First-principles data

Zr2Rh6B (space group Fm-3m) by DFT-PBEsol => Poisson's ratio (Hill average) 0.298, longitudinal speed of sound in a polycrystal 6.104 km/s, transverse speed of sound in a polycrystal 3.273 km/s, elastic Debye temperature 450.9 K
CoNb3 (space group Pm-3n) by SevenNet-0 (machine-learned potential) => Poisson's ratio (Hill average) 0.387, longitudinal speed of sound in a polycrystal 5.594 km/s, transverse speed of sound in a polycrystal 2.403 km/s, elastic Debye temperature 318.4 K
BaGeSr (space group F-43m) by DFT-r2SCAN => Poisson's ratio (Hill average) 0.275, longitudinal speed of sound in a polycrystal 3.301 km/s, transverse speed of sound in a polycrystal 1.840 km/s, elastic Debye temperature 177.6 K
Be3HgS4 (space group P-43m) by DFT-PBEsol => Poisson's ratio (Hill average) 0.299, longitudinal speed of sound in a polycrystal 5.606 km/s, transverse speed of sound in a polycrystal 3.002 km/s, elastic Debye temperature 390.9 K
Na2PRb (space group Fm-3m) by DFT-PBEsol (remark: doubtful: two programs disagree under PBEsol) => Poisson's ratio (Hill average) 0.304, longitudinal speed of sound in a polycrystal 3.732 km/s, transverse speed of sound in a polycrystal 1.981 km/s, elastic Debye temperature 227.0 K
MgN4Sn3 (space group Pm-3m) by vdW-DF-cx => Poisson's ratio (Hill average) 0.236, longitudinal speed of sound in a polycrystal 6.367 km/s, transverse speed of sound in a polycrystal 3.742 km/s, elastic Debye temperature 522.8 K
TaNi2 (space group Fd-3m) by DFT-r2SCAN => Poisson's ratio (Hill average) 0.310, longitudinal speed of sound in a polycrystal 5.453 km/s, transverse speed of sound in a polycrystal 2.863 km/s, elastic Debye temperature 409.6 K
GeTi3 (space group Pm-3n) by DFT-PBEsol => Poisson's ratio (Hill average) 0.309, longitudinal speed of sound in a polycrystal 6.072 km/s, transverse speed of sound in a polycrystal 3.191 km/s, elastic Debye temperature 426.4 K
Sr2MgAu (space group Amm2) by DFT-PBEsol => Poisson's ratio (Hill average) 0.329, longitudinal speed of sound in a polycrystal 2.907 km/s, transverse speed of sound in a polycrystal 1.466 km/s, elastic Debye temperature 153.7 K
Hf4S (space group Pm-3m) by DFT-PBEsol => Poisson's ratio (Hill average) 0.265, longitudinal speed of sound in a polycrystal 4.510 km/s, transverse speed of sound in a polycrystal 2.549 km/s, elastic Debye temperature 305.0 K